According to HSE06+SOC, electrons in the conduction band of RbSc(SO4)2 (No. 164) has a S at carrier concentration 1e+18 cm⁻³ and T = 600 K of -645 uV/K, a S at carrier concentration 1e+19 cm⁻³ and T = 600 K of -447 uV/K, a S at carrier concentration 1e+20 cm⁻³ and T = 600 K of -252 uV/K and a S at carrier concentration 1e+21 cm⁻³ and T = 600 K of -94 uV/K. At the r2SCAN+SOC level, holes in MoO3 (R3c) shows a S at carrier concentration 1e+18 cm⁻³ and T = 600 K of 865 uV/K, a S at carrier concentration 1e+19 cm⁻³ and T = 600 K of 667 uV/K, a S at carrier concentration 1e+20 cm⁻³ and T = 600 K of 468 uV/K and a S at carrier concentration 1e+21 cm⁻³ and T = 600 K of 270 uV/K. According to HSE06+SOC, electrons in La3NbO7 (Pnma) has a S at carrier concentration 1e+18 cm⁻³ and T = 600 K of -726 uV/K, a S at carrier concentration 1e+19 cm⁻³ and T = 600 K of -528 uV/K, a S at carrier concentration 1e+20 cm⁻³ and T = 600 K of -330 uV/K and a S at carrier concentration 1e+21 cm⁻³ and T = 600 K of -136 uV/K. At the DFT-HSE06 level, hole carriers in ErAgSi (No. 189) shows a S at carrier concentration 1e+18 cm⁻³ and T = 600 K of -19 uV/K, a S at carrier concentration 1e+19 cm⁻³ and T = 600 K of -19 uV/K, a S at carrier concentration 1e+20 cm⁻³ and T = 600 K of -13 uV/K and a S at carrier concentration 1e+21 cm⁻³ and T = 600 K of 49 uV/K. According to r2SCAN+SOC, hole carriers in NaYS2 (No. 166) has a S at carrier concentration 1e+18 cm⁻³ and T = 600 K of 719 uV/K, a S at carrier concentration 1e+19 cm⁻³ and T = 600 K of 521 uV/K, a S at carrier concentration 1e+20 cm⁻³ and T = 600 K of 329 uV/K and a S at carrier concentration 1e+21 cm⁻³ and T = 600 K of 156 uV/K. According to HSE06+SOC, hole carriers in CsGa3 (No. 119) has a S at carrier concentration 1e+18 cm⁻³ and T = 600 K of 270 uV/K, a S at carrier concentration 1e+19 cm⁻³ and T = 600 K of 417 uV/K, a S at carrier concentration 1e+20 cm⁻³ and T = 600 K of 240 uV/K and a S at carrier concentration 1e+21 cm⁻³ and T = 600 K of 75 uV/K. At the HSE06+SOC level, electrons in rhombohedral LaOF (R-3m) shows a S at carrier concentration 1e+18 cm⁻³ and T = 600 K of -713 uV/K, a S at carrier concentration 1e+19 cm⁻³ and T = 600 K of -514 uV/K, a S at carrier concentration 1e+20 cm⁻³ and T = 600 K of -316 uV/K and a S at carrier concentration 1e+21 cm⁻³ and T = 600 K of -121 uV/K. At the r2SCAN+SOC level, hole carriers in Sr2HfS4 (No. 55) shows a S at carrier concentration 1e+18 cm⁻³ and T = 600 K of 586 uV/K, a S at carrier concentration 1e+19 cm⁻³ and T = 600 K of 390 uV/K, a S at carrier concentration 1e+20 cm⁻³ and T = 600 K of 209 uV/K and a S at carrier concentration 1e+21 cm⁻³ and T = 600 K of 82 uV/K. According to r2SCAN+SOC, electrons in the conduction band of Sr2WO5 (No. 15) has a S at carrier concentration 1e+18 cm⁻³ and T = 600 K of -636 uV/K, a S at carrier concentration 1e+19 cm⁻³ and T = 600 K of -439 uV/K, a S at carrier concentration 1e+20 cm⁻³ and T = 600 K of -253 uV/K and a S at carrier concentration 1e+21 cm⁻³ and T = 600 K of -119 uV/K. According to r2SCAN+SOC, hole carriers in LuAsSe (No. 62) (remark: The undoped crystal's own electrons and holes change the coefficient by 10 μV/K or more up to 10¹⁹ per cm³ at 300 K, up to 10²⁰ at 600 K and up to 10²⁰ at 900 K, and the second set's often at heavier doping and lower temperature too. Those values, of which some even have their sign reversed, hang on the gap, and on giving electrons and holes the same relaxation time. r2SCAN usually makes a gap too narrow) has a S at carrier concentration 1e+18 cm⁻³ and T = 600 K of -76 uV/K, a S at carrier concentration 1e+19 cm⁻³ and T = 600 K of -46 uV/K, a S at carrier concentration 1e+20 cm⁻³ and T = 600 K of 98 uV/K and a S at carrier concentration 1e+21 cm⁻³ and T = 600 K of 83 uV/K. At the HSE06+SOC level, holes in quartz-type BPO4 (P3121) shows a S at carrier concentration 1e+18 cm⁻³ and T = 600 K of 835 uV/K, a S at carrier concentration 1e+19 cm⁻³ and T = 600 K of 636 uV/K, a S at carrier concentration 1e+20 cm⁻³ and T = 600 K of 438 uV/K and a S at carrier concentration 1e+21 cm⁻³ and T = 600 K of 243 uV/K. At the r2SCAN+SOC level, electrons in CaLa2PtO6 (P21/c) shows a S at carrier concentration 1e+18 cm⁻³ and T = 600 K of -796 uV/K, a S at carrier concentration 1e+19 cm⁻³ and T = 600 K of -597 uV/K, a S at carrier concentration 1e+20 cm⁻³ and T = 600 K of -399 uV/K and a S at carrier concentration 1e+21 cm⁻³ and T = 600 K of -205 uV/K. At the r2SCAN+SOC level, hole carriers in BaZnP2O7 (No. 2) (remark: The holes are so heavy that they may hop rather than move in bands, which the calculation assumes) shows a S at carrier concentration 1e+18 cm⁻³ and T = 600 K of 779 uV/K, a S at carrier concentration 1e+19 cm⁻³ and T = 600 K of 581 uV/K, a S at carrier concentration 1e+20 cm⁻³ and T = 600 K of 382 uV/K and a S at carrier concentration 1e+21 cm⁻³ and T = 600 K of 186 uV/K. According to r2SCAN+SOC, hole carriers in Y4Te2SeS4 (No. 12) has a S at carrier concentration 1e+18 cm⁻³ and T = 600 K of 696 uV/K, a S at carrier concentration 1e+19 cm⁻³ and T = 600 K of 498 uV/K, a S at carrier concentration 1e+20 cm⁻³ and T = 600 K of 302 uV/K and a S at carrier concentration 1e+21 cm⁻³ and T = 600 K of 117 uV/K. At the HSE06+SOC level, electrons in the conduction band of leiteite (ZnAs2O4) shows a S at carrier concentration 1e+18 cm⁻³ and T = 600 K of -678 uV/K, a S at carrier concentration 1e+19 cm⁻³ and T = 600 K of -479 uV/K, a S at carrier concentration 1e+20 cm⁻³ and T = 600 K of -283 uV/K and a S at carrier concentration 1e+21 cm⁻³ and T = 600 K of -112 uV/K. According to r2SCAN+SOC, hole carriers in Zn2InO2(PO4) (No. 15) has a S at carrier concentration 1e+18 cm⁻³ and T = 600 K of 783 uV/K, a S at carrier concentration 1e+19 cm⁻³ and T = 600 K of 584 uV/K, a S at carrier concentration 1e+20 cm⁻³ and T = 600 K of 386 uV/K and a S at carrier concentration 1e+21 cm⁻³ and T = 600 K of 192 uV/K. At the r2SCAN+SOC level, electrons in the conduction band of Ba3GeS5 (No. 62) shows a S at carrier concentration 1e+18 cm⁻³ and T = 600 K of -634 uV/K, a S at carrier concentration 1e+19 cm⁻³ and T = 600 K of -436 uV/K, a S at carrier concentration 1e+20 cm⁻³ and T = 600 K of -243 uV/K and a S at carrier concentration 1e+21 cm⁻³ and T = 600 K of -74 uV/K. At the HSE06+SOC level, holes in Tl2TiF6 (P-3m1) shows a S at carrier concentration 1e+18 cm⁻³ and T = 600 K of 782 uV/K, a S at carrier concentration 1e+19 cm⁻³ and T = 600 K of 583 uV/K, a S at carrier concentration 1e+20 cm⁻³ and T = 600 K of 387 uV/K and a S at carrier concentration 1e+21 cm⁻³ and T = 600 K of 202 uV/K. According to HSE06+SOC, hole carriers in HgCdS2 (No. 33) has a S at carrier concentration 1e+18 cm⁻³ and T = 600 K of 658 uV/K, a S at carrier concentration 1e+19 cm⁻³ and T = 600 K of 461 uV/K, a S at carrier concentration 1e+20 cm⁻³ and T = 600 K of 268 uV/K and a S at carrier concentration 1e+21 cm⁻³ and T = 600 K of 105 uV/K. At the HSE06+SOC level, holes in SrPt4As6 (C2/c) shows a S at carrier concentration 1e+18 cm⁻³ and T = 600 K of 414 uV/K, a S at carrier concentration 1e+19 cm⁻³ and T = 600 K of 406 uV/K, a S at carrier concentration 1e+20 cm⁻³ and T = 600 K of 224 uV/K and a S at carrier concentration 1e+21 cm⁻³ and T = 600 K of 66 uV/K. At the HSE06+SOC level, hole carriers in x-Ca2SiO4 (No. 14) (remark: The holes are so heavy that they may hop rather than move in bands, which the calculation assumes) shows a S at carrier concentration 1e+18 cm⁻³ and T = 600 K of 816 uV/K, a S at carrier concentration 1e+19 cm⁻³ and T = 600 K of 618 uV/K, a S at carrier concentration 1e+20 cm⁻³ and T = 600 K of 420 uV/K and a S at carrier concentration 1e+21 cm⁻³ and T = 600 K of 221 uV/K. At the HSE06+SOC level, hole carriers in AgRh(SO4)2 (No. 12) shows a S at carrier concentration 1e+18 cm⁻³ and T = 600 K of 751 uV/K, a S at carrier concentration 1e+19 cm⁻³ and T = 600 K of 553 uV/K, a S at carrier concentration 1e+20 cm⁻³ and T = 600 K of 355 uV/K and a S at carrier concentration 1e+21 cm⁻³ and T = 600 K of 160 uV/K. According to HSE06+SOC, holes in rhombohedral Bi (R-3m) has a S at carrier concentration 1e+18 cm⁻³ and T = 600 K of -46 uV/K, a S at carrier concentration 1e+19 cm⁻³ and T = 600 K of -20 uV/K, a S at carrier concentration 1e+20 cm⁻³ and T = 600 K of 177 uV/K and a S at carrier concentration 1e+21 cm⁻³ and T = 600 K of 120 uV/K. At the r2SCAN+SOC level, electrons in the conduction band of Ca2Nb2O7 (No. 36) shows a S at carrier concentration 1e+18 cm⁻³ and T = 600 K of -711 uV/K, a S at carrier concentration 1e+19 cm⁻³ and T = 600 K of -513 uV/K, a S at carrier concentration 1e+20 cm⁻³ and T = 600 K of -316 uV/K and a S at carrier concentration 1e+21 cm⁻³ and T = 600 K of -128 uV/K. According to r2SCAN+SOC, electrons in HfSi2O6 (C2/c) (remark: The electrons are so heavy that they may hop rather than move in bands, which the calculation assumes) has a S at carrier concentration 1e+18 cm⁻³ and T = 600 K of -811 uV/K, a S at carrier concentration 1e+19 cm⁻³ and T = 600 K of -613 uV/K, a S at carrier concentration 1e+20 cm⁻³ and T = 600 K of -414 uV/K and a S at carrier concentration 1e+21 cm⁻³ and T = 600 K of -215 uV/K. According to HSE06+SOC, electrons in the conduction band of Rh(SO4)F (No. 2) has a S at carrier concentration 1e+18 cm⁻³ and T = 600 K of -790 uV/K, a S at carrier concentration 1e+19 cm⁻³ and T = 600 K of -592 uV/K, a S at carrier concentration 1e+20 cm⁻³ and T = 600 K of -394 uV/K and a S at carrier concentration 1e+21 cm⁻³ and T = 600 K of -198 uV/K. At the HSE06+SOC level, hole carriers in Ta2Co2AlSb (No. 122) shows a S at carrier concentration 1e+18 cm⁻³ and T = 600 K of 671 uV/K, a S at carrier concentration 1e+19 cm⁻³ and T = 600 K of 474 uV/K, a S at carrier concentration 1e+20 cm⁻³ and T = 600 K of 284 uV/K and a S at carrier concentration 1e+21 cm⁻³ and T = 600 K of 139 uV/K. According to r2SCAN+SOC, electrons in the conduction band of CdC2O2N2H6I2 (No. 2) has a S at carrier concentration 1e+18 cm⁻³ and T = 600 K of -680 uV/K, a S at carrier concentration 1e+19 cm⁻³ and T = 600 K of -481 uV/K, a S at carrier concentration 1e+20 cm⁻³ and T = 600 K of -284 uV/K and a S at carrier concentration 1e+21 cm⁻³ and T = 600 K of -102 uV/K. At the HSE06+SOC level, hole carriers in Ag4CdSi2S7 (No. 9) shows a S at carrier concentration 1e+18 cm⁻³ and T = 600 K of 632 uV/K, a S at carrier concentration 1e+19 cm⁻³ and T = 600 K of 434 uV/K, a S at carrier concentration 1e+20 cm⁻³ and T = 600 K of 236 uV/K and a S at carrier concentration 1e+21 cm⁻³ and T = 600 K of 52 uV/K. At the r2SCAN+SOC level, electrons in SrCaGeS4 (P21/m) shows a S at carrier concentration 1e+18 cm⁻³ and T = 600 K of -641 uV/K, a S at carrier concentration 1e+19 cm⁻³ and T = 600 K of -444 uV/K, a S at carrier concentration 1e+20 cm⁻³ and T = 600 K of -260 uV/K and a S at carrier concentration 1e+21 cm⁻³ and T = 600 K of -116 uV/K. According to HSE06+SOC, hole carriers in Ca2ZnO3 (No. 36) has a S at carrier concentration 1e+18 cm⁻³ and T = 600 K of 809 uV/K, a S at carrier concentration 1e+19 cm⁻³ and T = 600 K of 611 uV/K, a S at carrier concentration 1e+20 cm⁻³ and T = 600 K of 412 uV/K and a S at carrier concentration 1e+21 cm⁻³ and T = 600 K of 210 uV/K. At the HSE06+SOC level, holes in perovskite SrTaO2N (I4/mcm) shows a S at carrier concentration 1e+18 cm⁻³ and T = 600 K of 596 uV/K, a S at carrier concentration 1e+19 cm⁻³ and T = 600 K of 399 uV/K, a S at carrier concentration 1e+20 cm⁻³ and T = 600 K of 216 uV/K and a S at carrier concentration 1e+21 cm⁻³ and T = 600 K of 98 uV/K.